DFT results

r²SCAN+U run on Na3LiCuTeO6 (C2) finished: energy above the convex hull = 10 meV atom⁻¹, ρ = 4.61 g cm⁻³, formation energy E_f calculated with spin–orbit coupling (SOC) = -1.658 eV/atom
r²SCAN run on LiErP4O12 (lithium erbium tetraphosphate) (C2/c) (remark: 4f levels left out) finished: energy above the convex hull = 0.0 meV atom⁻¹, ρ = 3.73 g cm⁻³
r²SCAN+rVV10 run on K2LiU2S6 (C2/m) finished: energy above the convex hull = 0.0 meV atom⁻¹, E_coh per atom = 4.76 eV/atom, ρ = 4.17 g cm⁻³
r²SCAN+rVV10 run on C18H15ClO4 (P21) finished: energy above the convex hull = 229 meV atom⁻¹, E_coh per atom = 5.11 eV/atom, ρ = 1.42 g cm⁻³
r²SCAN+rVV10 run on TlSnAsSe3 (P21/m) finished: energy above the convex hull = 60 meV atom⁻¹, E_coh per atom = 3.15 eV/atom, ρ = 6.69 g cm⁻³, formation energy E_f calculated with spin–orbit coupling (SOC) = -0.289 eV/atom
r²SCAN run on Na2LiPS4 (I-42m) finished: energy above the convex hull = 20 meV atom⁻¹, E_coh per atom = 3.42 eV/atom, ρ = 2.22 g cm⁻³
r²SCAN run on WMnAl (I4mm) finished: energy above the convex hull = 206 meV atom⁻¹, E_coh per atom = 4.94 eV/atom, ρ = 10.93 g cm⁻³, formation energy E_f calculated with spin–orbit coupling (SOC) = -0.002 eV/atom, E_coh (SOC) = 4.81 eV/atom
r²SCAN run on CsKCdF4 (I4mm) finished: energy above the convex hull = 32 meV atom⁻¹, E_coh per atom = 3.63 eV/atom, ρ = 4.34 g cm⁻³
r²SCAN+rVV10 run on Ca12Bi4PN3 (Im-3m) finished: energy above the convex hull = 30 meV atom⁻¹, E_coh per atom = 3.95 eV/atom, ρ = 4.64 g cm⁻³, formation energy E_f calculated with spin–orbit coupling (SOC) = -1.199 eV/atom
r²SCAN+rVV10 run on C12H14N2NiO8 (P-1) finished: energy above the convex hull = 133 meV atom⁻¹, E_coh per atom = 4.96 eV/atom, ρ = 1.89 g cm⁻³
r²SCAN run on NaYb(CO3)F2 (Pnma) finished: energy above the convex hull = 0.0 meV atom⁻¹, E_coh per atom = 5.41 eV/atom, ρ = 5.00 g cm⁻³, formation energy E_f calculated with spin–orbit coupling (SOC) = -2.802 eV/atom
r²SCAN+rVV10 run on K2NdErSe4 (P2/m) (remark: 4f levels left out) finished: energy above the convex hull = 7 meV atom⁻¹, ρ = 5.02 g cm⁻³
r²SCAN run on BaSrBiNbO6 (P222) finished: energy above the convex hull = 51 meV atom⁻¹, E_coh per atom = 5.64 eV/atom, ρ = 6.72 g cm⁻³, formation energy E_f calculated with spin–orbit coupling (SOC) = -2.630 eV/atom
r²SCAN+rVV10 run on Gd2O2IBr (P4mm) finished: energy above the convex hull = 5 meV atom⁻¹, E_coh per atom = 5.97 eV/atom, ρ = 6.87 g cm⁻³, formation energy E_f calculated with spin–orbit coupling (SOC) = -3.095 eV/atom
r²SCAN+rVV10 run on fibrous red P (P-1) finished: energy above the convex hull = 0.0 meV atom⁻¹, E_coh per atom = 3.55 eV/atom, ρ = 2.32 g cm⁻³; vs experiment: P (P4 molecular solid): density 1.82 g/cm³ (298 K); P (phase not stated): cohesive energy 315 kJ/mol (atomisation enthalpy)
r²SCAN+rVV10 run on Cs2HgBr4 (cesium tetrabromomercurate) (Pnma) finished: energy above the convex hull = 5 meV atom⁻¹, E_coh per atom = 2.61 eV/atom, ρ = 4.76 g cm⁻³, formation energy E_f calculated with spin–orbit coupling (SOC) = -1.434 eV/atom
r²SCAN+rVV10 run on SrSiAs2 (C2/c) finished: energy above the convex hull = 17 meV atom⁻¹, E_coh per atom = 3.99 eV/atom, ρ = 4.37 g cm⁻³
r²SCAN run on RaGe6N8 (Imm2) finished: energy above the convex hull = 0.0 meV atom⁻¹, E_coh per atom = 4.55 eV/atom, ρ = 6.11 g cm⁻³, formation energy E_f calculated with spin–orbit coupling (SOC) = -0.343 eV/atom
r²SCAN run on Mg2ZnNpO6 (R3) finished: energy above the convex hull = 47 meV atom⁻¹, E_coh per atom = 5.32 eV/atom, ρ = 6.50 g cm⁻³, formation energy E_f calculated with spin–orbit coupling (SOC) = -2.725 eV/atom
r²SCAN+U run on MgFeSnO4 (Imma) finished: energy above the convex hull = 20 meV atom⁻¹, ρ = 5.26 g cm⁻³, formation energy E_f calculated with spin–orbit coupling (SOC) = -2.108 eV/atom
r²SCAN run on Rb3Sn2(SO4)2Cl3 (C2/m) finished: energy above the convex hull = 42 meV atom⁻¹, E_coh per atom = 4.05 eV/atom, ρ = 3.41 g cm⁻³, formation energy E_f calculated with spin–orbit coupling (SOC) = -1.756 eV/atom
r²SCAN+U run on Ba2VO3F (Pmmn) finished: energy above the convex hull = 5 meV atom⁻¹, ρ = 5.86 g cm⁻³
r²SCAN run on K2BiUO6 (P4/m) finished: energy above the convex hull = 4 meV atom⁻¹, E_coh per atom = 4.98 eV/atom, ρ = 6.56 g cm⁻³, formation energy E_f calculated with spin–orbit coupling (SOC) = -2.301 eV/atom
r²SCAN+rVV10 run on C16H11FeNO5S2 (P-1) finished: energy above the convex hull = 314 meV atom⁻¹, E_coh per atom = 5.18 eV/atom, ρ = 1.71 g cm⁻³
r²SCAN+U run on Li2CoRh2O6 (C2/m) finished: energy above the convex hull = 49 meV atom⁻¹, ρ = 5.80 g cm⁻³
r²SCAN run on Li2Sc2USe6 (C2/m) finished: energy above the convex hull = 21 meV atom⁻¹, E_coh per atom = 4.63 eV/atom, ρ = 5.18 g cm⁻³, formation energy E_f calculated with spin–orbit coupling (SOC) = -1.736 eV/atom
r²SCAN+U+rVV10 run on Rb2MnBr3Cl (Ama2) finished: energy above the convex hull = 43 meV atom⁻¹, ρ = 3.45 g cm⁻³
r²SCAN+rVV10 run on RbSr2SbCl8 (P2/m) finished: energy above the convex hull = 102 meV atom⁻¹, E_coh per atom = 3.63 eV/atom, ρ = 2.91 g cm⁻³, formation energy E_f calculated with spin–orbit coupling (SOC) = -2.129 eV/atom
r²SCAN+rVV10 run on RaN (C2/m) finished: energy above the convex hull = 27 meV atom⁻¹, E_coh per atom = 3.73 eV/atom, ρ = 7.57 g cm⁻³, formation energy E_f calculated with spin–orbit coupling (SOC) = -0.502 eV/atom
r²SCAN run on K4TlF5 (I4/m) finished: energy above the convex hull = 11 meV atom⁻¹, E_coh per atom = 3.70 eV/atom, ρ = 3.91 g cm⁻³, formation energy E_f calculated with spin–orbit coupling (SOC) = -2.690 eV/atom
r²SCAN run on Li3Cu2O4 (C2/m) finished: energy above the convex hull = 8 meV atom⁻¹, E_coh per atom = 4.08 eV/atom, ρ = 4.04 g cm⁻³
r²SCAN+rVV10 run on Cs2Au2TiTe4 (C222) finished: energy above the convex hull = 0.0 meV atom⁻¹, E_coh per atom = 3.51 eV/atom, ρ = 6.61 g cm⁻³, formation energy E_f calculated with spin–orbit coupling (SOC) = -0.823 eV/atom